## cubic double perovskite strontium chromium rhenium oxide
r2SCAN+U results
Cr magnetic moment: 2.25 μ_B
Re magnetic moment: -0.85 μ_B

## zinc-blende boron arsenide, hydrogen hopping between interstitial positions, -1 charge state
r2SCAN meta-GGA results
remark: this method missed its lab check
barrier to long-range migration in 3D: 1.00 eV

## LaLi<sub>3</sub>As<sub>2</sub> (P-3m1, No. 164), absolute temperature 300 K
r2SCAN meta-GGA results
median mean free path (MFP) of heat-conducting phonons: 22 nm
median v<sub>g</sub> (heat carriers): 2.6 km/s
median lifetime of heat-carrying phonons: 8.4 ps

## Pt<sub>2</sub>SnO<sub>6</sub> (C2/m, No. 12), sheared by +1.5% between the [001] and [010] axes
HLE16 results
calculated E<sub>g</sub> (direct): 2.012 eV

## (100)-oriented Ga<sub>2</sub>Ca<sub>2</sub>Sr surface (I4/mmm, No. 139), t<sub>film</sub> = 7.3 Å
vdW-DF results
remark: doubtful: it includes the strain energy of another functional's geometry
specific surface energy: 0.71 J/m²

## glassy Al<sub>0.52</sub>Si<sub>0.25</sub>Y<sub>0.23</sub>O<sub>1.625</sub>
r2SCAN meta-GGA results
remark: a learned potential made the glass
calculated E<sub>gap</sub> (incl. tail states): 4.469 eV

## IrCo<sub>2</sub>V (P4/mmm, No. 123)
r2SCAN meta-GGA results
vanadium electric field gradient (V<sub>zz</sub>): 1.55 ×10²¹ V/m²
EFG asymmetry (V): 0.00
modulus of the vanadium nuclear quadrupole coupling e²Qq/h: 1.94 MHz
highest V NQR frequency: 0.416 MHz
cobalt electric field gradient (V<sub>zz</sub>): 1.96 ×10²¹ V/m²

## AlMgY (P-62m, No. 189)
r2SCAN with spin–orbit coupling results
remark: The undoped crystal's own electrons and holes change the coefficient by 10 μV/K or more up to 10²¹ per cm³ at 300 K, up to 10²¹ at 600 K and up to 10²¹ at 900 K, and the second set's often at heavier doping and lower temperature too. Those values, of which some even have their sign reversed, hang on the overlap, and on giving electrons and holes the same relaxation time. r2SCAN can close a real gap. HSE06 gives these bands no gap
Seebeck tensor component S<sub>aa</sub> at 300 K without doping: -14 μV K⁻¹
Seebeck tensor component S<sub>aa</sub> at 600 K without doping: -24 μV K⁻¹
Seebeck tensor component S<sub>aa</sub> at 900 K without doping: -24 μV K⁻¹
undoped thermopower at 300 K with ∇T along c: -19 μV K⁻¹
undoped thermopower at 600 K with ∇T along c: -28 μV K⁻¹
undoped thermopower at 900 K with ∇T along c: -24 μV K⁻¹

## Cu<sub>2</sub>LaCaO<sub>5</sub> (P4/mmm, No. 123)
HSE06 hybrid DFT results
calculated E<sub>gap</sub>: 0.63 eV

## perovskite yttrium scandate
DD-RSH-CAM with spin-orbit coupling results
calculated E<sub>gap</sub>: 7.73 eV
expt.: YScO3 (phase not stated): band gap = 5.8 eV (film, co-sputtered on Ge)

## ZnBe3Se4 (P-43m), Se on Zn's site, in the growth that favours it most
r2SCAN with HSE06 band edges results
remark: further charges may be stable
formation energy in the +2 charge state with the Fermi level at the valence band maximum: 0.88 eV
formation energy in the +1 charge state with the Fermi level at the valence band maximum: 1.33 eV
formation energy in the 0 charge state with the Fermi level at the valence band maximum: 2.38 eV
formation energy in the -1 charge state with the Fermi level at the valence band maximum: 4.63 eV
formation energy in the -2 charge state with the Fermi level at the valence band maximum: 6.88 eV

## Sr2LaTa3O11 (Pn-3), (100) surface
r2SCAN meta-GGA results
specific surface energy: 1.11 J/m²

## Rh<sub>6</sub>SrSb<sub>4</sub> (P-6m2, No. 187)
r2SCAN meta-GGA results
number of electrons in occupied 4d states per Rh atom: 8.5
occupied Rh 4d band center relative to the Fermi level: -2.59 eV
number of electrons in occupied 5s states per Sb atom: 1.5
occupied Sb 5s band center relative to the Fermi level: -10.47 eV
number of electrons in occupied 5p states per Sb atom: 3.3
occupied Sb 5p band center relative to the Fermi level: -4.37 eV

## AgRb<sub>4</sub>H<sub>5</sub> (R-3m, No. 166)
evGW@r2SCAN results
calculated E<sub>g</sub> (direct): 3.701 eV

## rhombohedral antimony (R-3m, No. 166)
r2SCAN+rVV10 results
450 nm reflectance: 78 %
550 nm reflectance: 75 %
633 nm reflectance: 70 %
650 nm reflectance: 70 %

## NaLaSn2(P2Se6)(P2S6) (P1)
r2SCAN meta-GGA results
density: 3.94 g/cc
formation energy with respect to competing phases: 24 meV atom⁻¹
cohesive energy per atom: 3.59 eV/atom

## SnIn<sub>5</sub>SrBa<sub>4</sub> (P-6m2, No. 187), Sn-119 Moessbauer spectrometry
r2SCAN meta-GGA results
δ(Sn) relative to CaSnO<sub>3</sub> or SnO<sub>2</sub>: 1.98 mm/s
quadrupole splitting ΔE<sub>Q</sub> of Sn: 0.34 mm/s
tin electric field gradient (V<sub>zz</sub>): -4.15 ×10²¹ V/m²
EFG asymmetry (Sn): 0.00

## (100)-oriented ZnTl<sub>2</sub>F<sub>4</sub> surface (I4/mmm, No. 139), t<sub>film</sub> = 10.3 Å
EV93 results
surface ionization potential (IP): 5.49 eV

## PdLaSb (P6<sub>3</sub>/mmc, No. 194)
r2SCAN+rVV10 results
K<sub>0</sub>: 84 GPa

## SmVO4 (I41/amd)
r2SCAN meta-GGA results
rigidity modulus: 47 GPa
Young's modulus of elasticity: 127 GPa

## Ga<sub>3</sub>ZnPt<sub>2</sub>Mg<sub>3</sub> (P-62m, No. 189)
DFT (PBEsol) results
DOS near E<sub>F</sub> (about ±0.2 eV): 0.281 states/eV per atom

## GeVTe<sub>3</sub> (P-1, No. 2)
HSE06 hybrid DFT results
calculated monolayer band gap: 1.16 eV

## Zn<sub>4</sub>Pd<sub>2</sub>Ir (I4/mmm, No. 139)
r2SCAN meta-GGA results
density of electronic states at ε<sub>F</sub>: 0.26 per eV per atom

## Cu2NiMn3(PO4)6 (P1)
r2SCAN+U results
average atomic basin volume of copper from Bader analysis: 10.2 Å³
average atomic basin volume of nickel from Bader analysis: 8.4 Å³
average atomic basin volume of manganese from Bader analysis: 6.6 Å³
average atomic basin volume of phosphorus from Bader analysis: 2.8 Å³
average atomic basin volume of oxygen from Bader analysis: 14.3 Å³

## RbCu2RhCl8 (P-3)
r2SCAN+rVV10 results
E<sub>hull</sub>: 80 meV atom⁻¹
cohesive energy per atom: 3.16 eV/atom
density: 3.61 g/cc

## Al<sub>5</sub>Pd<sub>2</sub>Zr (I4/mmm, No. 139)
r2SCAN meta-GGA results
number of electrons in occupied 4d states per Zr atom: 3.5
occupied Zr 4d band center relative to the Fermi level: -2.38 eV
number of electrons in occupied 4d states per Pd atom: 9.3
occupied Pd 4d band center relative to the Fermi level: -4.32 eV
number of electrons in occupied 3p states per Al atom: 2.1
occupied Al 3p band center relative to the Fermi level: -3.97 eV

## ZrSi2C3 (Imm2)
HLE17 results
calculated E<sub>gap</sub>: 0.99 eV

## SnAu<sub>2</sub>Te<sub>3</sub> (Cmc2<sub>1</sub>, No. 36)
r2SCAN+D3(BJ) results
remark: doubtful: the cells may differ in a second way, such as a distortion that only some of them made, so their differences needn't come from the stated change; without LO-TO splitting
highest-frequency Γ mode without LO–TO splitting: 184 cm⁻¹

## hexagonal ZrNi<sub>3</sub> (0001)/α-W (110) interface
r2SCAN+rVV10 results
work of separation W<sub>sep</sub>: 4.80 J/m²
shortest distance across the interface: 2.42 Å
work function difference (ZrNi<sub>3</sub> minus W): -0.295 eV

## Cm2SeCl4 (C2/c)
r2SCAN+rVV10 shifted to the HSE06 gap results
direct-transition absorption onset at α = 1 × 10⁴ cm⁻¹: 4.27 eV
calculated onset–gap separation (E<sub>onset</sub> − E<sub>gap</sub>): 0.10 eV
direct-transition absorption onset at α = 10 × 10⁴ cm⁻¹: 4.41 eV
direct absorption coefficient at 589 nm: 0.00 per μm
ideal solar cell efficiency for a 0.5 μm thick absorber with direct absorption only: 0.0 %

## GaCo<sub>2</sub>Ta<sub>2</sub>Sb (I-42d, No. 122)
r2SCAN meta-GGA results
antimony electric field gradient (V<sub>zz</sub>): 2.82 ×10²¹ V/m²
EFG asymmetry (Sb): 0.00
modulus of the antimony nuclear quadrupole coupling e²Qq/h: 37.0 MHz
highest Sb NQR frequency: 11.1 MHz

## AlZn<sub>2</sub>CuSe<sub>4</sub> (Cm, No. 8)
r2SCAN meta-GGA results
density: 5.02 g/cc
formation energy with respect to competing phases: 27 meV atom⁻¹
cohesive energy per atom: 3.34 eV/atom